Computed values

r2SCAN + spin-orbit coupling predicts that CuGaTe4Cl4 in P2_1/c has an energy separation of the spin-split valence bands of 0.00 meV, a coefficient α of the SOC-induced valence-band spin splitting of 0.00 eV Å, a spin-orbit-induced spin splitting in the conduction band of 0.00 meV and a spin-splitting coefficient α_CB of 0.00 eV Å.

r2SCAN+U, quasi-harmonic to first order gives the barium manganese oxide BaMn2O3 in Immm a directionally averaged coefficient of linear thermal expansion α_L at room temperature from r2SCAN+U of 12.2 10⁻⁶/K, a mean linear thermal expansion coefficient from 300 to 1000 K calculated with r2SCAN+U of 13.4 10⁻⁶/K, a thermodynamic Grüneisen parameter at room temperature from r2SCAN with a Hubbard U correction of 1.57 and a product of volumetric thermal expansion coefficient and isothermal bulk modulus at room temperature (r2SCAN+U) of 3.97 MPa/K.

r2SCAN predicts that the Y-Pt-In compound YPtIn in P-62m has a mean on-site force constant Φ_ii of Y of 91 N/m, a mean on-site force constant Φ_ii of Pt of 99 N/m and a mean on-site force constant Φ_ii of In of 110 N/m.

r2SCAN predicts that AgInTeS in I212121 has a formation energy of -0.45 eV/atom.

r2SCAN gives the calcium cobalt platinum silicide Ca2CoPt3Si4 in P-4m2 a ρλ along the worst axis of 44.8 ×10⁻¹⁶ Ω m².

r2SCAN+rVV10 gives tetragonal TiAl3 (112) grown on rhombohedral RbLuSe2 (10-14) a minimum atom–atom distance between film and substrate of 2.72 Å and an interfacial dipole of 1.21 eV.

r2SCAN+rVV10 predicts that tetragonal FeF2 (110) grown on orthorhombic SrZnO2 (101) has an ideal work of separation of 1.19 J/m^2, a minimum atom–atom distance between film and substrate of 1.91 Å and an interfacial dipole of 1.56 eV.

r2SCAN with hybrid band edges predicts that GaN with a Hf0.9B0.1O1.95 overlayer (remark: a learned potential made the glass) has a valence-edge offset (barrier for holes) of 0.943 eV.

r2SCAN gives the lutetium rhodium boride LuRh3B2 in P6/mmm a real part of the relative permittivity at 633 nm of -1.1 and an imaginary part of the relative permittivity at 633 nm of 15.

r2SCAN+rVV10 gives the lanthanum scandium bismuth phosphide La2Sc2Bi2P in I4/mmm a formation energy of -1.16 eV/atom.

r2SCAN gives YAuAl4Ge2 in R-3m a real part of the relative permittivity at 633 nm of 15 and an imaginary part of the relative permittivity at 633 nm of 16.

PBEsol predicts that cadmium-site manganese in cadmium selenide in Fm-3m (1 in 16) has a DOS near E_F (about ±0.4 eV) of 0.219 states/eV per atom, a spin polarization ratio near the Fermi energy of 34.13 %, a total magnetic moment per cell of 4.451 μ_B and a largest local magnetic moment (spin contribution) of 4.013 μ_B.

r2SCAN predicts that the zirconium cobalt nickel silicide Zr2CoNiSi2 in C2/m (+1.5% uniaxial strain along [100]) has a DOS near E_F (about ±0.2 eV) of 0.552 states/eV per atom, an energy difference ΔE with respect to the unstrained lattice of 2.949 meV/atom and a uniaxial tensile stress (negative in compression) of 4.142 GPa.

r2SCAN+U predicts that Na2TlNpBr6 in R3 has a saturation magnetic polarisation J_s of 0.14 T.

r2SCAN predicts that ordered HfSb0.5As0.5 in P6_3/mmc has a principal EFG component V_zz at the Hf site of -6.21 ×10²¹ V/m², a η_Q(Hf) of 0.00, an unsigned quadrupole coupling constant (QCC) of Hf of 506 MHz, a highest pure quadrupole resonance frequency of hafnium of 109 MHz, a principal EFG component V_zz at the Sb site of -2.62 ×10²¹ V/m² and a η_Q(Sb) of 0.00.

r2SCAN predicts that the yttrium bismuth sulfide YBi6S4 in R-3m has a K_0 of 26 GPa.

LDA predicts that orthorhombic La4310 in Cmce has a formation energy of -2.71 eV/atom.

PET-OMAD-S (machine-learned potential) gives BiInAsP in R3m (2 + 2 superlattice) a volume per atom of 23.4 A^3/atom.

MACE-MPA-0 (machine-learned potential) gives a (001)-oriented surface of Ca-Ir-Zn compound Ca3Ir2Zn3 in Cmcm (22.2 Å film) a surface energy per unit area of 0.73 J/m^2.

HSE06 with r2SCAN's spin-orbit shift gives 1L-GeI2/1L-In2Se3-oct a theoretical E_g(In2Se3-oct) of 1.50 eV and a theoretical E_g(GeI2) of 2.66 eV.

r2SCAN predicts that KBrCl2 in R-3m has a c13 of 8.08 GPa, a c33 of 34.83 GPa, a c44 of 7.31 GPa, a Poisson's ratio (Voigt–Reuss–Hill average) of 0.379, a polycrystalline longitudinal elastic wave velocity v_l of 2.728 km s⁻¹ and a polycrystalline transverse sound velocity of 1.205 km s⁻¹.

r2SCAN gives Ba5Ca2Ta3O15 in I4/m a 5d-projected local density of states at the Fermi level per eV per barium atom of 0.032, a 3d-projected local density of states at the Fermi level per eV per calcium atom of 0.017, a 5d-projected local density of states at the Fermi level per eV per tantalum atom of 0.005 and a 2p-projected local density of states at the Fermi level per eV per oxygen atom of 0.45.

r2SCAN predicts that the Ru-Ga-Al compound Ru3GaAl2 in Cmmm has a mean atoms-in-molecules (AIM) charge on Ru of -1.54 e, a mean atoms-in-molecules (AIM) charge on Ga of 0.48 e and a mean atoms-in-molecules (AIM) charge on Al of 2.07 e.

r2SCAN with HSE06's shift predicts that non-crystalline S-Ge-In-Te (18 at.% Ge, 10 at.% In and 8 at.% Te, balance S) (remark: a learned potential made the glass) has a n(1550 nm) of 2.292.

r2SCAN gives LuRhPo in F-43m a Drude plasma energy ħΩ_p of 1.02 eV, an rms electron group velocity at E_F of 4.49 ×10⁵ m/s and a bulk resistivity × electron mean free path of 225 ×10⁻¹⁶ Ω m².

r2SCAN shifted to the HSE06 gap gives the potassium lanthanum bismuth oxide K3LaBi2O6 in P-3m1 an energy at which direct absorption first reaches 1 per micrometre of 4.39 eV, a theoretical absorption onset energy minus bandgap of 0.22 eV, an energy at which direct absorption first reaches 10 per micrometre of 4.46 eV, a direct contribution to the absorption coefficient at 589 nm of 0.00 per μm and a theoretical maximum power conversion efficiency of a 0.5 μm thick solar cell from direct absorption of 0.0 %.

r2SCAN predicts that Sr2Au3Al5 in Ibam has a L* value of 82, an a* of -4, a b* of 12 and a CIE 1976 a,b chroma of 12.

r2SCAN+rVV10 gives the lanthanum zinc phosphide La7ZnP2 in Pmc2_1 a net spin moment of 0.00 μB/atom.

HSE06+D3(BJ) predicts that Au3SF2 in Immm (+2.4% uniaxial strain along [100]) has a minimum optical phonon frequency ω_min at the Γ point (imaginary modes negative) of -105.0 1/cm.

PBEsol predicts that Zn3Ga3Sb2AsS3 in Cm has a Hill shear modulus of 33.67 GPa, an isotropic Young's modulus in the Voigt–Reuss–Hill (VRH) scheme of 85.61 GPa, an ω_max(Γ) of the simulation cell of 310.1 1/cm, a ΔH_mix relative to ZnGaAsS (R3m) and ZnGaSbS (R3m) of 2.551 meV/atom, a Poisson's ratio (Voigt–Reuss–Hill average) of 0.271 and a polycrystalline longitudinal elastic wave velocity v_l of 4.662 km s⁻¹.

r2SCAN+rVV10 gives C22H32N12O10Zn in P-1 a number of electrons in occupied 2p states per N atom of 3.3, an occupied N 2p band center relative to the valence band maximum of -4.41 eV, a number of electrons in occupied 1s states per H atom of 0.6 and an occupied H 1s band center relative to the valence band maximum of -5.95 eV.

optPBE-vdW gives a freestanding sheet of tin titanium niobium sulfide SnTiNb2S8 in Cm (1 layer) a DOS near E_F (about ±0.2 eV) of 0.430 states/eV per atom.